DFT results

InGe2 [I4_1/amd] by r2SCAN → volume of the conventional unit cell 318.2 Å³, number of atoms in the cell 12, volume per atom 26.52 Å³
TlSrI3 [Cmcm] by r2SCAN+rVV10 → unit cell volume (20 atoms) 842.2 Å³
CsCrV2O7 [P2/c] by r2SCAN+U → unit cell volume 293.3 Å³, number of atoms in the cell 22, volume per atom 13.33 Å³
AgNa7O4 [R-3m] by PBEsol → unit cell volume (hexagonal axes, Z = 3) 726.8 Å³
BaPdS2 [Cmcm] by r2SCAN → conventional cell volume 413.8 Å³, number of formula units Z 4
Sn2GeTe3 [Immm] by r2SCAN+rVV10 → unit cell volume 358.7 Å³, number of formula units Z 2
CaI2 (calcium diiodide) [P-3m1] by HSEsol → volume of the conventional unit cell (Z = 1) 123.3 Å³, volume per atom 41.10 Å³
L10 NiFe [P4/mmm] by PBE → unit-cell volume 22.87 Å³, number of atoms in the cell 2
SrIn2P2 [R-3m] by CAM-B3LYP → unit cell volume (hexagonal axes) 396.8 Å³, number of atoms in the cell 15, volume per atom 26.46 Å³
Ba2NpMoO6 [C2/m] by r2SCAN+U → unit-cell volume (Z = 2) 305.0 Å³
KVSe2 [R3m] by PBEsol → volume of the unit cell (hexagonal axes) 275.2 Å³, number of atoms in the cell 12, volume per atom 22.93 Å³
ReFe2In [Fm-3m] by r2SCAN (remark: doubtful) → unit cell volume 231.3 Å³, number of atoms in the cell 16